{"formula": "TiHfSc", "sg": "Cmcm", "xc": "r2SCAN", "interband ε2 (3 eV)": 15, "interband ε2 (5 eV)": 7.0}
{"formula": "ZrSrO₃", "sg": "R-3c", "xc": "r2SCAN", "remark": "has imaginary modes; without LO-TO splitting", "top optical phonon [cm⁻¹]": 801}
{"formula": "Rb5AsSe4Cl2", "sg": "Amm2", "xc": "r²SCAN+rVV10", "field gradient Vzz (As) [×10²¹ V/m²]": 2.60, "field gradient's asymmetry (As)": 0.62, "quadrupole coupling size (As) [MHz]": 19.6, "highest NQR line (As) [MHz]": 10.4, "field gradient Vzz (Cl) [×10²¹ V/m²]": -1.48, "field gradient's asymmetry (Cl)": 0.57}
{"formula": "Ni₂Mg₃Si₄", "sg": "C2/m", "xc": "r2SCAN", "unscreened plasma energy of free electrons [eV]": 4.90, "least unscreened plasma energy over polarisations [eV]": 3.27, "lowest plasmon [eV]": 16.77, "sunlight absorbed by an opaque piece [%]": 42, "daylight through a 10 nm film [%]": 26, "width of hyperbolic range [eV]": 0.00}
{"formula": "Cu₄Ni₅", "sg": "I4/mmm", "xc": "r2SCAN", "volume [Å³ per atom]": 10.9}
{"formula": "AgCsPSe₃", "sg": "P2₁/c", "xc": "r²SCAN+rVV10", "elastic constant (C46) [GPa]": 2.6}
{"formula": "AuCuPd₂V₆", "sg": "Amm2", "case": "ε_[001] = -3%, uniaxial", "xc": "rev-vdW-DF2", "density of states within about 0.2 eV of the Fermi level [states/eV per atom]": 0.872, "energy relative to the unstrained cell [meV/atom]": 3.431, "uniaxial stress, positive in tension [GPa]": -2.606}
{"formula": "Fe₆Mn₂Cr", "sg": "C2/m", "xc": "r2SCAN", "electrons per atom (filled shells, Cr 3d)": 4.9, "band centre from the Fermi level (filled shells, Cr 3d) [eV]": -2.93, "electrons per atom (filled shells, Mn 3d)": 5.8, "band centre from the Fermi level (filled shells, Mn 3d) [eV]": -2.20, "electrons per atom (filled shells, Fe 3d)": 6.8, "band centre from the Fermi level (filled shells, Fe 3d) [eV]": -2.41}
{"formula": "V₄Mg₂CN", "sg": "P-3m1", "xc": "r2SCAN", "density of states within about 0.2 eV of the Fermi level [states/eV per atom]": 0.586}
{"formula": "IrZnBaO₅", "sg": "C2/c", "xc": "r2SCAN", "sizes of spin moments (with spin-orbit coupling, Ir) [μB]": 0.93}
{"formula": "Mn3Co", "sg": "P4/mmm", "xc": "r2SCAN", "mean spins with what they induce (Co) [μB]": 1.42}
{"formula": "beta-Ga₂O₃", "case": "Liᵢ-Li_Ga", "xc": "r2SCAN", "binding energy (positive if they attract) (Li_Ga(0) + Li_i(+1) → Li_Ga–Li_i(+1)) [eV]": 0.87, "binding energy (positive if they attract) (Li_Ga(-1) + Li_i(+1) → Li_Ga–Li_i(0)) [eV]": 1.29, "binding energy (positive if they attract) (Li_Ga(-2) + Li_i(+1) → Li_Ga–Li_i(-1)) [eV]": 1.75}